Formula; Symmetry; Functional; Result
Sc4Ag2ZnCd; C2/m; r²SCAN; "volume of the conventional unit cell (32 atoms) 643.4 Å³; volume per atom 20.11 Å³"
SnIn2GeN4; #121; GGA-PBEsol; volume of the conventional unit cell (16 atoms) 239.7 Å³
Ba2ZnBiSb; #46; DFT-LDA; "volume of the conventional unit cell 682.2 Å³; number of formula units Z 4"
Nb2Mo2S3Se5; #8; r2SCAN+rVV10; "volume of the conventional unit cell 487.5 Å³; number of atoms in the cell 24"
Hf5In2N3; #166; r²SCAN; "volume of the conventional unit cell (hexagonal axes, 30 atoms) 467.2 Å³; volume per atom 15.57 Å³"
Ca3InAsO3; P63/mmc; BLYP; "volume of the conventional unit cell 386.0 Å³; number of formula units Z 2"
YNi2Ge; P63/mmc; r²SCAN; "volume of the conventional unit cell (Z = 2) 129.5 Å³; volume per atom 16.19 Å³"
TiSn2O4; #135; r²SCAN; "volume of the conventional unit cell 431.2 Å³; number of atoms in the cell 28; volume per atom 15.40 Å³"
Pb2HfSnO6; I4mm; GGA-PBEsol; "volume of the conventional unit cell 278.0 Å³; number of formula units Z 2; volume per atom 13.90 Å³"
MoCu5; #189; HISS; "volume of the conventional unit cell (6 atoms) 74.55 Å³; volume per atom 12.43 Å³"
LaIrGa2; #63; r²SCAN; volume of the conventional unit cell (16 atoms) 326.2 Å³
CuPt-ordered InAlP2; -; PBEsol+D3(BJ); "volume of the conventional unit cell (hexagonal axes) 271.1 Å³; number of formula units Z 3"
Pt4S; #114; GGA-PBEsol; volume of the conventional unit cell (10 atoms) 149.1 Å³
V5Au; #65; HISS; "volume of the conventional unit cell 162.3 Å³; number of atoms in the cell 12"
TiCrH4; #123; r²SCAN; volume of the conventional unit cell (6 atoms) 41.76 Å³
Te2Se; #1; PET-OMAD-S (machine-learned potential); "volume of the conventional unit cell 85.49 Å³; number of atoms in the cell 3; volume per atom 28.50 Å³"